Formula; Space group; Theory; Result
Pt5Y3Si; #74; r2SCAN meta-GGA; "conventional cell volume 679.7 Å³; number of formula units Z 4"
WSeS; #12; r²SCAN+D3(BJ); "volume of the conventional unit cell 463.9 Å³; number of formula units Z 8"
GeSiN2O; #8; MACE-MPA-0 (machine-learned potential); "unit-cell volume 262.6 Å³; number of atoms in the cell 20"
Ag; #225; GFN1-xTB (tight binding); cell volume (4 atoms) 75.65 Å³
WOSF; #5; r²SCAN+rVV10; volume of the conventional unit cell (16 atoms) 261.3 Å³
Si3C2Ge; #119; DFT (PBE); "unit cell volume 160.7 Å³; number of formula units Z 2"
Sn2TeSe6; #12; rVV10; "unit-cell volume 502.9 Å³; number of formula units Z 2; volume per atom 27.94 Å³"
Ga2Ir2Fe2TiHf; #115; r2SCAN meta-GGA; "unit cell volume 111.0 Å³; number of formula units Z 1"
AlRuTi; #38; SCAN; volume of the conventional unit cell (24 atoms) 362.7 Å³
Cu4RbTeS2; #123; r2SCAN meta-GGA; "volume of the conventional unit cell 319.0 Å³; number of formula units Z 2"
BeICl; #24; r²SCAN+rVV10; cell volume V (Z = 4) 323.8 Å³
Nb5TaZr2O12; #1; SevenNet-0 (machine-learned potential); "unit cell volume 288.6 Å³; number of formula units Z 1; volume per atom 14.43 Å³"
Al2BP3; #156; AM05; "volume of the conventional unit cell 105.7 Å³; number of atoms in the cell 6; volume per atom 17.62 Å³"
Co2Fe7; #164; DFT-LDA; unit cell volume (9 atoms) 95.20 Å³
WTiC2; #166; DFT (PBE); unit cell volume (hexagonal axes, 24 atoms) 247.8 Å³
anti-Ruddlesden-Popper Ba4Sb2O; #139; DFT (PBE); "unit cell volume (14 atoms) 514.6 Å³; volume per atom 36.76 Å³"